Task: estimate the PBEsol result for SrGa2S4 (space group No. 97).
Answer: volume of the conventional unit cell (14 atoms) 320.2 Å³ and volume per atom 22.87 Å³

Q: What does SG4 give for ZnCd2Al2Te6 (space group No. 1)?
A: The volume of the conventional unit cell is 349.1 Å³ and the number of atoms in the cell is 11.

Task: estimate the r2SCAN result for Ni4Sn3Bi (space group No. 8).
Answer: volume of the conventional unit cell (16 atoms) 280.2 Å³

Q: What does r2SCAN give for ScGa2N3 (space group Imm2)?
A: The volume of the conventional unit cell (Z = 6) is 418.3 Å³.

Task: estimate the r2SCAN result for AgPF4 (space group No. 123).
Answer: volume of the conventional unit cell 74.57 Å³ and number of formula units Z 1

Task: estimate the r2SCAN result for NbNi2Si2 (space group No. 139).
Answer: volume of the conventional unit cell (10 atoms) 127.6 Å³

Q: What does PBE give for NbZr2O6 (space group No. 139)?
A: The volume of the conventional unit cell is 196.5 Å³ and the number of atoms in the cell is 18.

Task: estimate the r2SCAN result for Na2Ra2UO2S4 (space group No. 2).
Answer: volume of the conventional unit cell 269.1 Å³, number of formula units Z 1 and volume per atom 24.46 Å³

Task: estimate the r2SCAN result for CsCl-type LaHg (space group Pm-3m).
Answer: volume of the conventional unit cell 59.38 Å³, number of atoms in the cell 2 and volume per atom 29.69 Å³

Q: What does HSE12s give for Ti3NbMoSi3 (space group No. 99)?
A: The volume of the conventional unit cell (8 atoms) is 121.3 Å³.

Task: estimate the PBEsol result for MgTe2O5 (space group No. 15).
Answer: volume of the conventional unit cell 449.5 Å³ and number of formula units Z 4

Q: What does MACE-MPA-0 (machine-learned potential) give for SrInGaSnO6 (space group No. 146)?
A: The volume of the conventional unit cell (hexagonal axes) is 393.7 Å³, the number of formula units Z is 3 and the volume per atom is 13.12 Å³.

Task: estimate the PBEsol result for LaSbRu2O6 (space group No. 146).
Answer: volume of the conventional unit cell (hexagonal axes, Z = 3) 357.4 Å³

Q: What does r2SCAN give for Cs2PdS2 (space group No. 71)?
A: The volume of the conventional unit cell (Z = 2) is 294.1 Å³ and the volume per atom is 29.41 Å³.

Q: What does r2SCAN give for Li2BaMn4N4 (space group I4/mmm)?
A: The volume of the conventional unit cell is 267.5 Å³ and the number of atoms in the cell is 22.

Task: estimate the LDA result for Sn2GeSeTe2 (space group No. 156).
Answer: volume of the conventional unit cell (Z = 1) 164.7 Å³